{"compound": "melt-quenched amorphous Se46As24Ge19Sb11", "method": "r2SCAN with HSE06's shift", "remark": "a learned potential made the glass", "refractive index at 1550 nm": 3.148}
{"compound": "Cu1 O1 Sb1 Se2 Sr1", "space_group": "P2_1/m, no. 11", "system": "copper-site vanadium", "method": "r2SCAN with HSE06 band edges", "remark": "further charges may be stable", "zero phonon line (hole capture at charge +1) [eV]": 1.13, "relaxation energy (hole capture at charge +1) [eV]": 0.46, "mean phonon energy (hole capture at charge +1) [meV]": 21, "lower bound on the Huang Rhys factor (hole capture at charge +1)": 22.0, "classical barrier to nonradiative capture (hole capture at charge +1) [eV]": 0.24, "emission peak if radiative (hole capture at charge +1) [eV]": 0.67}
{"compound": "Fe1 Na1 O3 Yb1", "space_group": "C2/m, no. 12", "method": "r2SCAN+U", "net magnetic moment [μB per atom]": 0.83}
{"compound": "TlCu(SO4)(OH)", "space_group": "P21/m", "method": "r2SCAN+U+rVV10", "formation energy [eV per atom]": -1.29}
{"compound": "Ba3 Lu4 O9", "space_group": "R32, no. 155", "system": "(01-12)-oriented surface, top layer O, then Ba, from the bulk band edges", "method": "hybrid DFT (HSE06)", "surface ionization energy [eV]": 4.95}
{"compound": "F4 Mo1", "space_group": "P1, no. 1", "method": "r2SCAN+U+rVV10", "volume [Å³ per atom]": 12.3}
{"compound": "In1 Pt1 Zn2", "space_group": "P6_3/mmc, no. 194", "method": "DFT (r2SCAN)", "states at the Fermi level [per eV per atom]": 0.23}
{"compound": "In1 Na1 Se2", "space_group": "I-42d, no. 122", "method": "DFT (r2SCAN)", "density [g/cm³]": 4.05, "cohesive energy [eV/atom]": 3.14}
{"compound": "ordered ZnSiAs1.5P0.5", "space_group": "C2, no. 5", "method": "DFT (r2SCAN)", "bulk modulus [GPa]": 81}
{"compound": "Ba1 Cl1 O2 Sb1", "space_group": "Cmcm, no. 63", "system": "barium-site potassium (K_Ba)", "method": "r2SCAN with HSE06 band edges", "remark": "further charges may be stable", "transition level above valence band (0/-1) [eV]": 0.86, "transition level below conduction band (0/-1) [eV]": 3.12}
{"compound": "ordered Cd0.25Zn0.75Te", "space_group": "P-4m2, no. 115", "system": "tellurium-site chlorine (Cl_Te) (next to 2 Cd and 2 Zn), 1 in 16", "method": "hybrid DFT (HSE06)", "calculated widest gap near the Fermi level [eV]": 1.431, "calculated gap between filled and empty levels [eV]": 0.000}
{"compound": "As1 S1 Zn1", "space_group": "Pmn2_1, no. 31", "method": "SevenNet-l3i5 (machine-learned potential)", "volume [Å³ per atom]": 19.2}
{"compound": "As1 B3 P2", "space_group": "Imm2, no. 44", "system": "(1 1 2)-oriented surface", "method": "r2SCAN+rVV10", "remark": "may be polar", "surface energy [J/m²]": 2.33}
{"compound": "Ag3 F7 Sn1", "space_group": "Cm, no. 8", "method": "DFT (r2SCAN)", "elastic constant (C46) [GPa]": 2.0}
{"compound": "ordered ZnSe0.2S0.8", "space_group": "I-4m2, no. 119", "method": "a photodiode's simulation (drift-diffusion, with HSE06's gap and AMSET on r2SCAN's bands)", "remark": "for evenly absorbed light, since the calculation absorbs none", "photodiode bandwidth [GHz]": 15.62, "saturation current density [A/cm²]": 4499.0}
{"compound": "Pd3 S8 V2", "space_group": "P-3m1, no. 164", "method": "rVV10", "volume [Å³ per atom]": 23.0}
{"compound": "As2 K4 Ni1", "space_group": "R-3m, no. 166", "method": "r2SCAN+rVV10", "energy above hull [meV/atom]": 33, "cohesive energy [eV/atom]": 2.53, "density [g/cm³]": 2.52}
{"compound": "CrMn3Co4", "space_group": "I4/mmm", "method": "DFT (r2SCAN)", "reflectance (450 nm) [%]": 53, "reflectance (550 nm) [%]": 56, "reflectance (633 nm) [%]": 64, "reflectance (650 nm) [%]": 64}
{"compound": "Ir1 Zn1", "space_group": "P-6m2, no. 187", "method": "DFT (r2SCAN)", "mean Bader charge (Ir) [e]": -0.53, "mean Bader charge (Zn) [e]": 0.53}
{"compound": "Ba1 Bi12 Pd4", "space_group": "Im-3, no. 204", "method": "r2SCAN+rVV10", "interband ε2 (3 eV)": 13, "interband ε2 (5 eV)": 5.1}
{"compound": "AgTaF6(001)/Bi12GeO20(100) junction", "method": "r2SCAN+rVV10", "work of separation [J/m²]": 0.686, "shortest distance across [Å]": 2.24, "interface dipole [eV]": 0.553}
{"compound": "Pb4 S4 Se1 Sn1", "space_group": "R-3m, no. 166", "system": "+1% biaxial strain in the (0001) plane", "method": "DFT (PBEsol)", "remark": "without LO-TO splitting", "highest zone-center phonon frequency [cm⁻¹]": 225}
{"compound": "O7 Pr3 Sb1", "space_group": "Cmcm, no. 63", "method": "DFT (r2SCAN)", "mean Bader basin volume (Pr) [Å³]": 17.2, "mean Bader basin volume (Sb) [Å³]": 9.0, "mean Bader basin volume (O) [Å³]": 14.5}
{"compound": "C1 Si5 Y8", "space_group": "I-4, no. 82", "method": "hybrid DFT (HSE06)", "density of states within about 0.4 eV of the Fermi level [states/eV per atom]": 0.266}
{"compound": "Ca3SnO", "space_group": "R-3m", "system": "interstitial H", "method": "the study of a defect (r2SCAN, against HSE06's band edges)", "defect's formation energy in mid-gap, under the growth that favours it [eV]": 0.65}
{"compound": "B1 Fe2 Si2 Y1", "space_group": "P4/mmm, no. 123", "method": "DFT (r2SCAN)", "Curie Weiss temperature [K]": 821}
{"compound": "spinel ZnIn2O4", "method": "r2SCANh", "net magnetic moment [μB per atom]": 0.00}
{"compound": "Ca2 Ni5 Si4", "space_group": "Fmmm, no. 69", "method": "DFT (r2SCAN)", "width of hyperbolic range [eV]": 0.00, "mean interband ε2 from 800 to 2500 nm": 33}
{"compound": "Rb3La2CeS6", "space_group": "C2/m", "method": "r2SCAN+rVV10", "field gradient Vzz (La) [×10²¹ V/m²]": 6.46, "field gradient's asymmetry (La)": 0.00, "quadrupole coupling size (La) [MHz]": 32.2, "highest NQR line (La) [MHz]": 6.89}
{"compound": "Nb2GaC MAX phase", "system": "-0.75% biaxial strain in the (0001) plane", "method": "r2SCAN+D3(BJ)-ATM+SOC", "volume [Å³ per atom]": 14.2}
{"compound": "hcp Sc", "space_group": "P63/mmc", "lab value": "a = 3.308, c = 5.268 Å (alpha, hcp, 298 K)", "method": "PBE+D3", "lattice constant a [Å]": 3.269, "lattice constant c [Å]": 5.071}
{"compound": "Ni1 Rh1 V2", "space_group": "P4/mmm, no. 123", "method": "DFT (r2SCAN)", "volume [Å³ per atom]": 12.5}